Simulation summary

(11-20)-oriented InCrO2 surface (No. 166), thickness t = 6.0 Å; LDA (remark: doubtful); density of states within about 0.2 eV of the Fermi level 0.400 states/eV per atom
Mn2Rh3Zn (No. 65); r2SCAN; shear modulus 77.6 GPa; Young's modulus 204 GPa; Poisson ratio 0.31; density 9.78 g/cm³; hydrostatic bulk modulus 182 GPa; universal anisotropy index 1.3
Ca2Ge (No. 225), +1.5% biaxial strain parallel to (001); MN15-L; calculated band gap 0.60 eV
Li3Cr2NpS6 (No. 12); r²SCAN shifted to the HSE06 gap; calculated onset above band gap 0.07 eV; onset of direct absorption at 10 per μm 1.86 eV; direct absorption at 589 nm 25 per μm; efficiency of an ideal solar cell 0.5 μm thick by direct absorption 28.3 %
MgZnTe2 (No. 160); r²SCAN+rVV10; energy above hull 24 meV/atom; cohesive energy 2.88 eV/atom; density 4.66 g/cm³; formation energy with spin-orbit coupling -0.748 eV/atom
ZrMo2O7 (No. 65); r²SCAN+rVV10 (remark: the magnetic order is undecided); net moment 0.00 μB/atom
(102)-oriented Cu3FeS4 surface (No. 121); r2SCAN; surface energy 0.62 J/m2
Zr4Pt2N (Fd-3m); r2SCAN; interband ε2 (3 eV) 13; interband ε2 (5 eV) 11